Computed values

- MgNi₄O₈ in R3̄m, No. 166, temperature: 300, grain: 1: Boltzmann equation in r²SCAN+U average phonon linewidth-to-frequency ratio at 300 K from the Boltzmann transport equation with r2SCAN+U 0.64 %, κC/(κP + κC) at T = 300 K (r2SCAN+U phonon BTE) 1.08 %